Calculated properties

Crystal; Symmetry; Functional; Result
monoclinic RbCuRuF6 (rubidium copper ruthenium fluoride); C2/c; r2SCAN; "magnitude of the Cu quadrupole coupling constant 102 MHz; maximum copper nuclear quadrupole resonance (NQR) frequency 52.1 MHz; Vzz at the Ru nucleus -17.2 ×10²¹ V/m²; η of the EFG at Ru 0.59; magnitude of the Ru quadrupole coupling constant 192 MHz; maximum ruthenium nuclear quadrupole resonance (NQR) frequency 54.3 MHz"
monoclinic intermetallic La2Cu2Zn3; C2/m; r2SCAN; "magnitude of the Cu quadrupole coupling constant 22.5 MHz; maximum copper nuclear quadrupole resonance (NQR) frequency 11.4 MHz"
tetragonal HfTaV2Ge2 (hafnium tantalum vanadium germanide); P4mm; r2SCAN; "magnitude of the Ta quadrupole coupling constant 1198 MHz; maximum tantalum nuclear quadrupole resonance (NQR) frequency 257 MHz; Vzz at the V nucleus 1.37 ×10²¹ V/m²; η of the EFG at V 0.09; magnitude of the V quadrupole coupling constant 1.72 MHz; maximum vanadium nuclear quadrupole resonance (NQR) frequency 0.368 MHz"
orthorhombic SrPd3Ge (strontium palladium germanide); Imma; r2SCAN; "magnitude of the Ge quadrupole coupling constant 57.1 MHz; maximum germanium nuclear quadrupole resonance (NQR) frequency 9.52 MHz"
MgCuAgAu; P4/nmm; r2SCAN; "magnitude of the Cu quadrupole coupling constant 2.86 MHz; maximum copper nuclear quadrupole resonance (NQR) frequency 1.43 MHz; Vzz at the Ag nucleus 1.52 ×10²¹ V/m²; η of the EFG at Ag 0.00"
U2O2IBr; P4mm; r²SCAN+rVV10; "magnitude of the I quadrupole coupling constant 28.8 MHz; maximum iodine nuclear quadrupole resonance (NQR) frequency 7.82 MHz; Vzz at the Br nucleus -6.80 ×10²¹ V/m²; η of the EFG at Br 0.00; magnitude of the Br quadrupole coupling constant 50.8 MHz; maximum bromine nuclear quadrupole resonance (NQR) frequency 25.4 MHz"
Na3SbS3; P213; r2SCAN; "magnitude of the S quadrupole coupling constant 21.6 MHz; maximum sulfur nuclear quadrupole resonance (NQR) frequency 10.8 MHz"
orthorhombic intermetallic SrAuGa2Al; Imm2; r2SCAN; "magnitude of the Al quadrupole coupling constant 6.43 MHz; maximum aluminum nuclear quadrupole resonance (NQR) frequency 1.85 MHz"
monoclinic SrCa2MgBr8 (strontium calcium magnesium bromide); P2/m; r²SCAN+rVV10; "magnitude of the Ca quadrupole coupling constant 0.467 MHz; maximum calcium nuclear quadrupole resonance (NQR) frequency 0.094 MHz; Vzz at the Mg nucleus 0.60 ×10²¹ V/m²; η of the EFG at Mg 0.10; magnitude of the Mg quadrupole coupling constant 2.87 MHz; maximum magnesium nuclear quadrupole resonance (NQR) frequency 0.859 MHz"
tetragonal intermetallic IrPd2In4; I4/mmm; r2SCAN; "magnitude of the In quadrupole coupling constant 299 MHz; maximum indium nuclear quadrupole resonance (NQR) frequency 48.3 MHz"
monoclinic BaGaN (barium gallium nitride); C2/m; r2SCAN; "magnitude of the Ga quadrupole coupling constant 18.4 MHz; maximum gallium nuclear quadrupole resonance (NQR) frequency 9.21 MHz; Vzz at the N nucleus -1.31 ×10²¹ V/m²; η of the EFG at N 0.59; magnitude of the N quadrupole coupling constant 0.649 MHz; maximum nitrogen nuclear quadrupole resonance (NQR) frequency 0.582 MHz"
orthorhombic intermetallic NbMo; Imma; r2SCAN; "magnitude of the Mo quadrupole coupling constant 0.816 MHz; maximum molybdenum nuclear quadrupole resonance (NQR) frequency 0.244 MHz"
GdCuGa3; I4mm; r2SCAN; "magnitude of the Cu quadrupole coupling constant 5.13 MHz; maximum copper nuclear quadrupole resonance (NQR) frequency 2.56 MHz"
orthorhombic MgTi2O2(PO4)2; Fdd2; r2SCAN; "magnitude of the Ti quadrupole coupling constant 57.8 MHz; maximum titanium nuclear quadrupole resonance (NQR) frequency 12.2 MHz; Vzz at the P nucleus -3.30 ×10²¹ V/m²; η of the EFG at P 0.93"
tetragonal CrNi5Sb (chromium nickel antimonide); P4/mmm; r2SCAN; "magnitude of the Sb quadrupole coupling constant 122 MHz; maximum antimony nuclear quadrupole resonance (NQR) frequency 36.7 MHz"
Ga2GeO4F2; Pnma; r2SCAN; "magnitude of the Ge quadrupole coupling constant 5.69 MHz; maximum germanium nuclear quadrupole resonance (NQR) frequency 0.891 MHz; Vzz at the F nucleus 12.4 ×10²¹ V/m²; η of the EFG at F 0.23"